Computed values

Sr2Pd5Pt5 (space group Pmmm); DFT-r2SCAN; elastic constant (C44) 60.6 GPa; elastic constant (C55) 59.8 GPa; elastic constant (C66) 66.1 GPa
BaSrTiSnO6 (space group F-43m); DFT-r2SCAN; density 6.185 g/cm³; mean distance to the nearest neighbour 2.155 Å; lattice constant a 8.060 Å; mean distance from Ba to its 12 nearest neighbours 2.850 Å; mean distance from Sr to its 12 nearest neighbours 2.850 Å
ScHfAs2 (space group I4_1/amd); DFT-r2SCAN; states at the Fermi level 0.38 per eV per atom
YBiPdSe3 (space group Cmcm); r2SCAN+rVV10; states at the Fermi level per eV per atom of its element (Y 4d) 0.007; states at the Fermi level per eV per atom of its element (Bi 6s) 0.002; states at the Fermi level per eV per atom of its element (Bi 6p) 0.037; states at the Fermi level per eV per atom of its element (Pd 4d) 0.049; states at the Fermi level per eV per atom of its element (Se 4p) 0.047
ScPd5Ag2 (space group I4/mmm); DFT-r2SCAN; permittivity at 633 nm (ε1) -1.4; permittivity at 633 nm (ε2) 24
BaAg5 (space group P6/mmm); DFT-r2SCAN; phonon energy below which half of the resistivity at 77 K lies 7.7 meV
NaTlF4 (space group P3121); DFT-r2SCAN; strongest infrared line 193 cm-1; strongest infrared line's intensity 181 km/mol; total infrared intensity 1216 km/mol; highest polar longitudinal frequency 467 cm-1
CoNiSi (space group Pnma); DFT-r2SCAN; mean Bader charge (Co) -0.36 e; mean Bader charge (Ni) -0.19 e; mean Bader charge (Si) 0.55 e
Al5BN6 (space group P31m); DFT-HSE06; calculated band gap 6.00 eV
D022 Pd3In; DFT-r2SCAN; unscreened plasma energy of free electrons 5.92 eV; least unscreened plasma energy over polarisations 5.59 eV; plasmonic quality −ε1/ε2 at 633 nm 0.40; sunlight absorbed by an opaque piece 36 %; daylight through a 10 nm film 25 %; width of hyperbolic range 0.00 eV
GaCr2VO6 (space group R3); r2SCAN+U; energy above hull 21 meV/atom; density 5.41 g/cm³
InGaAlVAs4 (space group Pm), +1.6% uniaxial strain along [100]; DFT-r2SCAN; lowest optical phonon at the zone centre (negative if imaginary) 45.90 cm⁻¹